As measured, CuCr2O4 (I41/amd) has a heat capacity of 148.08 J/(mol K) (298 K). With r2SCAN+U, quasi-harmonic to first order, at constant pressure, with the electrons' part, if any, we obtain for tetragonal CuCr2O4 in I41/amd, #141 a r2SCAN+U isobaric heat capacity at 300 K of 130.9 J/(mol K).

Measurements on Ni3(AsO4)2 (phase not stated) find a heat capacity of 265.4 J/(mol K) (298.15 K). With r2SCAN+U, quasi-harmonic to first order, at constant pressure, with the electrons' part, if any, we obtain for orthorhombic Ni3(AsO4)2 in Cmce, #64 a r2SCAN+U isobaric heat capacity at 300 K of 239 J/(mol K).

Calculations on triclinic MgV4O10 in P-1, #2 with r2SCAN+U, quasi-harmonic to first order, at constant pressure, with the electrons' part, if any yield a r2SCAN+U isobaric heat capacity at 300 K of 270 J/(mol K).

With r2SCAN+U, quasi-harmonic to first order, at constant pressure, with the electrons' part, if any, we obtain for MgNiO2 in R-3m a r2SCAN+U isobaric heat capacity at 300 K of 78.4 J/(mol K).

Calculations on Ag4NiCo2MnO8 in P2/m with r2SCAN+U, quasi-harmonic to first order, at constant pressure, with the electrons' part, if any yield a r2SCAN+U isobaric heat capacity at 300 K of 310 J/(mol K).

With r2SCAN+U, quasi-harmonic to first order, at constant pressure, with the electrons' part, if any, we obtain for Pt2TiO6 in Pbcn a r2SCAN+U isobaric heat capacity at 300 K of 161.1 J/(mol K).